First-principles data

Q: What does r2SCAN+SOC give for holes in RbMnO4 in Pnma (remark: The holes are so heavy that they may hop rather than move in bands, which the calculation assumes)?
A: The maximum PF/τ at room temperature is 8.5 ×10¹⁰ W/(m K² s), the maximum PF/τ at 600 K is 12 ×10¹⁰ W/(m K² s) and the maximum PF/τ at 900 K is 12 ×10¹⁰ W/(m K² s).

Q: What does r2SCAN+SOC give for mobile electrons in tetragonal Ba$_3$Hf$_2$O$_7$ (barium hafnium oxide) in I4/mmm, #139?
A: The maximum PF/τ at room temperature is 12 ×10¹⁰ W/(m K² s), the maximum PF/τ at 600 K is 31 ×10¹⁰ W/(m K² s) and the maximum PF/τ at 900 K is 49 ×10¹⁰ W/(m K² s).

Task: estimate the r2SCAN+SOC result for electrons in RuSbP in Pmn21 (remark: The undoped crystal's own electrons and holes change the coefficient by 10 μV/K or more up to 10¹⁸ per cm³ at 300 K, up to 10²⁰ at 600 K and up to 10²⁰ at 900 K, and the second set's often at heavier doping and lower temperature too. Those values hang on the gap, and on giving electrons and holes the same relaxation time. r2SCAN usually makes a gap too narrow. HSE06 gives these bands a gap of 0.61 eV).
Answer: maximum PF/τ at room temperature 8.9 ×10¹⁰ W/(m K² s), maximum PF/τ at 600 K 27 ×10¹⁰ W/(m K² s) and maximum PF/τ at 900 K 51 ×10¹⁰ W/(m K² s)

Q: What does HSE06+SOC give for holes in Bi3TaO7 in C2221?
A: The maximum PF/τ at room temperature is 16 ×10¹⁰ W/(m K² s), the maximum PF/τ at 600 K is 20 ×10¹⁰ W/(m K² s) and the maximum PF/τ at 900 K is 21 ×10¹⁰ W/(m K² s).

Task: estimate the r2SCAN+SOC result for holes in YCuPb in P63mc (remark: The undoped crystal's own electrons and holes change the coefficient by 10 μV/K or more up to 10²⁰ per cm³ at 300 K, up to 10²⁰ at 600 K and up to 10²¹ at 900 K, and the second set's often at heavier doping and lower temperature too. Those values, of which some even have their sign reversed, hang on the overlap, and on giving electrons and holes the same relaxation time. r2SCAN can close a real gap. HSE06 gives these bands no gap).
Answer: maximum PF/τ at room temperature 0.36 ×10¹⁰ W/(m K² s), maximum PF/τ at 600 K 1.5 ×10¹⁰ W/(m K² s) and maximum PF/τ at 900 K 2.1 ×10¹⁰ W/(m K² s)

Q: What does r2SCAN+SOC give for electrons in BaAg2GeSe3S in P1 (remark: The undoped crystal's own electrons and holes change the coefficient by 10 μV/K or more up to 10¹⁹ per cm³ at 900 K, and the second set's often at heavier doping and lower temperature too. Those values hang on the gap, and on giving electrons and holes the same relaxation time. r2SCAN usually makes a gap too narrow. HSE06 gives these bands a gap of 1.13 eV)?
A: The maximum PF/τ at room temperature is 5.4 ×10¹⁰ W/(m K² s), the maximum PF/τ at 600 K is 15 ×10¹⁰ W/(m K² s) and the maximum PF/τ at 900 K is 25 ×10¹⁰ W/(m K² s).

Q: What does HSE06+SOC give for holes in monoclinic Li$_2$Nb$_4$O$_{11}$ (lithium niobium oxide) in C2/m, #12 (remark: The holes are so heavy that they may hop rather than move in bands, which the calculation assumes)?
A: The maximum PF/τ at room temperature is 8.7 ×10¹⁰ W/(m K² s), the maximum PF/τ at 600 K is 12 ×10¹⁰ W/(m K² s) and the maximum PF/τ at 900 K is 15 ×10¹⁰ W/(m K² s).

Q: What does HSE06+SOC give for holes in tetragonal Ag$_2$BeGeS$_4$ in I-4, #82?
A: The maximum PF/τ at room temperature is 39 ×10¹⁰ W/(m K² s), the maximum PF/τ at 600 K is 58 ×10¹⁰ W/(m K² s) and the maximum PF/τ at 900 K is 63 ×10¹⁰ W/(m K² s).

Q: What does HSE06+SOC give for holes in β′-Mg$_9$Si$_5$?
A: The max. power factor/τ (Seebeck magnitude ≥ 100 μV/K, T = 300 K) is 4.8 ×10¹⁰ W/(m K² s) and the max. power factor/τ (Seebeck magnitude ≥ 100 μV/K, T = 600 K) is 44 ×10¹⁰ W/(m K² s).

Q: What does HSE06+SOC give for electrons in CsSrCl3 in P4/mbm?
A: The maximum PF/τ at room temperature is 2.7 ×10¹⁰ W/(m K² s), the maximum PF/τ at 600 K is 7.3 ×10¹⁰ W/(m K² s) and the maximum PF/τ at 900 K is 14 ×10¹⁰ W/(m K² s).

Q: What does HSE06+SOC give for mobile electrons in orthorhombic LuAlO$_3$ (lutetium aluminum oxide) in Imma, #74?
A: The maximum PF/τ at room temperature is 3.4 ×10¹⁰ W/(m K² s), the maximum PF/τ at 600 K is 9.6 ×10¹⁰ W/(m K² s) and the maximum PF/τ at 900 K is 17 ×10¹⁰ W/(m K² s).

Q: What does r2SCAN+SOC give for electrons in Ag2HgSiSe2S2 in C2 (remark: The undoped crystal's own electrons and holes change the coefficient by 10 μV/K or more up to 10¹⁸ per cm³ at 900 K, and the second set's often at heavier doping and lower temperature too. Those values hang on the gap, and on giving electrons and holes the same relaxation time. r2SCAN usually makes a gap too narrow. HSE06 gives these bands a gap of 1.25 eV)?
A: The max. power factor/τ (Seebeck magnitude ≥ 100 μV/K, T = 300 K) is 1.6 ×10¹⁰ W/(m K² s), the max. power factor/τ (Seebeck magnitude ≥ 100 μV/K, T = 600 K) is 4.5 ×10¹⁰ W/(m K² s) and the max. power factor/τ (Seebeck magnitude ≥ 100 μV/K, T = 900 K) is 22 ×10¹⁰ W/(m K² s).

Q: What does r2SCAN+SOC give for holes in rhombohedral BaMg$_2$(AsO$_4$)$_2$ in R-3, #148?
A: The maximum PF/τ at room temperature is 14 ×10¹⁰ W/(m K² s), the maximum PF/τ at 600 K is 23 ×10¹⁰ W/(m K² s) and the maximum PF/τ at 900 K is 23 ×10¹⁰ W/(m K² s).

Task: estimate the r2SCAN+SOC result for electrons in Li2MgSi in P-43m (remark: The undoped crystal's own electrons and holes change the coefficient by 10 μV/K or more up to 10¹⁹ per cm³ at 600 K and up to 10²⁰ at 900 K, and the second set's often at heavier doping and lower temperature too. Those values, of which some even have their sign reversed, hang on the gap, and on giving electrons and holes the same relaxation time. r2SCAN usually makes a gap too narrow. HSE06 gives these bands a gap of 0.49 eV).
Answer: maximum PF/τ at room temperature 11 ×10¹⁰ W/(m K² s), maximum PF/τ at 600 K 28 ×10¹⁰ W/(m K² s) and maximum PF/τ at 900 K 50 ×10¹⁰ W/(m K² s)

Task: estimate the r2SCAN+SOC result for electrons in SiP2Se6 in R3.
Answer: max. power factor/τ (Seebeck magnitude ≥ 100 μV/K, T = 300 K) 1.9 ×10¹⁰ W/(m K² s)

Q: What does r2SCAN+SOC give for electrons in CuGaO2 in Pna21 (remark: The undoped crystal's own electrons and holes change the coefficient by 10 μV/K or more up to 10¹⁹ per cm³ at 600 K and up to 10¹⁹ at 900 K, and the second set's often at heavier doping and lower temperature too. Those values hang on the gap, and on giving electrons and holes the same relaxation time. r2SCAN usually makes a gap too narrow. HSE06 gives these bands a gap of 1.53 eV)?
A: The maximum PF/τ at room temperature is 4.5 ×10¹⁰ W/(m K² s), the maximum PF/τ at 600 K is 12 ×10¹⁰ W/(m K² s) and the maximum PF/τ at 900 K is 21 ×10¹⁰ W/(m K² s).

Q: What does HSE06+SOC give for electrons in Mg2OSe in Pmmn?
A: The max. power factor/τ (Seebeck magnitude ≥ 100 μV/K, T = 300 K) is 2.1 ×10¹⁰ W/(m K² s), the max. power factor/τ (Seebeck magnitude ≥ 100 μV/K, T = 600 K) is 17 ×10¹⁰ W/(m K² s) and the max. power factor/τ (Seebeck magnitude ≥ 100 μV/K, T = 900 K) is 46 ×10¹⁰ W/(m K² s).

Q: What does HSE06+SOC give for holes in orthorhombic Y$_2$SeS$_2$ in Immm, #71?
A: The maximum PF/τ at room temperature is 12 ×10¹⁰ W/(m K² s), the maximum PF/τ at 600 K is 30 ×10¹⁰ W/(m K² s) and the maximum PF/τ at 900 K is 44 ×10¹⁰ W/(m K² s).

Task: estimate the r2SCAN+SOC result for holes in rhombohedral Ba$_2$LaTaO$_6$ (barium lanthanum tantalum oxide) in R-3, #148.
Answer: maximum PF/τ at room temperature 30 ×10¹⁰ W/(m K² s), maximum PF/τ at 600 K 43 ×10¹⁰ W/(m K² s) and maximum PF/τ at 900 K 49 ×10¹⁰ W/(m K² s)

Task: estimate the r2SCAN+SOC result for electrons in CsGa3 in I-4m2 (remark: The undoped crystal's own electrons and holes change the coefficient by 10 μV/K or more up to 10¹⁹ per cm³ at 600 K and up to 10²⁰ at 900 K, and the second set's often at heavier doping and lower temperature too. Those values, of which some even have their sign reversed, hang on the gap, and on giving electrons and holes the same relaxation time. r2SCAN usually makes a gap too narrow. HSE06 gives these bands a gap of 0.43 eV).
Answer: maximum PF/τ at room temperature 9.9 ×10¹⁰ W/(m K² s), maximum PF/τ at 600 K 27 ×10¹⁰ W/(m K² s) and maximum PF/τ at 900 K 51 ×10¹⁰ W/(m K² s)

Q: What does r2SCAN+SOC give for holes in BaSnGe3O9 in P-6c2?
A: The maximum PF/τ at room temperature is 10 ×10¹⁰ W/(m K² s), the maximum PF/τ at 600 K is 13 ×10¹⁰ W/(m K² s) and the maximum PF/τ at 900 K is 13 ×10¹⁰ W/(m K² s).

Task: estimate the r2SCAN+SOC result for holes in cubic HfV$_2$O$_7$ (hafnium vanadium oxide) in Pa-3, #205 (remark: The holes are so heavy that they may hop rather than move in bands, which the calculation assumes).
Answer: maximum PF/τ at room temperature 14 ×10¹⁰ W/(m K² s)

Task: estimate the r2SCAN+SOC result for electrons in Ba2YGaTe5 in Cmc21 (remark: The undoped crystal's own electrons and holes change the coefficient by 10 μV/K or more up to 10¹⁸ per cm³ at 600 K and up to 10¹⁹ at 900 K, and the second set's often at heavier doping and lower temperature too. Those values hang on the gap, and on giving electrons and holes the same relaxation time. r2SCAN usually makes a gap too narrow. HSE06 gives these bands a gap of 0.82 eV).
Answer: maximum PF/τ at room temperature 3.8 ×10¹⁰ W/(m K² s), maximum PF/τ at 600 K 10 ×10¹⁰ W/(m K² s) and maximum PF/τ at 900 K 16 ×10¹⁰ W/(m K² s)

Task: estimate the HSE06+SOC result for mobile electrons in orthorhombic ZnSnAsP in I2$_1$2$_1$2$_1$, #24.
Answer: maximum PF/τ at room temperature 11 ×10¹⁰ W/(m K² s), maximum PF/τ at 600 K 39 ×10¹⁰ W/(m K² s) and maximum PF/τ at 900 K 76 ×10¹⁰ W/(m K² s)